CsRb3Pt2Bi4 in Amm2; r²SCAN; volume of the unit cell: 777.1 Å³; number of formula units Z: 2
Ti₂MoRu in P4/mmm; PBEsol; volume of the unit cell: 58.81 Å³; number of atoms in the cell: 4
TlBiSe2 in R-3m; vdW-DF-cx; volume of the unit cell (hexagonal axes, Z = 3): 359.9 Å³
Al₃BN₂As₂ in Cm; PET-MAD-S 1.6 (machine-learned potential); volume of the unit cell (16 atoms): 223.5 Å³
Mo₂Pd₂NiSi₄ in P3m1; PBEsol; volume of the unit cell (Z = 1): 138.0 Å³
AuInSb in R-3m; PBEsol; volume of the unit cell (hexagonal axes, 18 atoms): 441.0 Å³
RbLi2Br3 in Immm; PBEsol; volume of the unit cell: 320.5 Å³; number of formula units Z: 2
TiFeB2 in P21/c; PBEsol; volume of the unit cell: 144.2 Å³; number of formula units Z: 4
ZrMoCS in P-6m2; PBEsol; volume of the unit cell: 222.3 Å³; number of formula units Z: 4
Bi₃GeVMoO₁₂ in P2; r²SCAN; volume of the unit cell (Z = 1): 240.5 Å³
PtPdGeSi in Cc; PBEsol; volume of the unit cell: 491.6 Å³; number of formula units Z: 8
BaMg2Sn2 in P4/nmm; PBE; volume of the unit cell: 296.6 Å³; number of atoms in the cell: 10
hexagonal Mn₃Ge; PBEsol; volume of the unit cell: 92.00 Å³; number of formula units Z: 2
Mo2ZnN in P63/mmc; PET-OMat-S (machine-learned potential); volume of the unit cell (Z = 2): 102.4 Å³
In₄GaPAs₄ in R3m; PBEsol; volume of the unit cell (hexagonal axes): 795.2 Å³; number of formula units Z: 3
CdZnHg2STe3 in Amm2; PBEsol; volume of the unit cell (16 atoms): 485.5 Å³; volume per atom: 30.35 Å³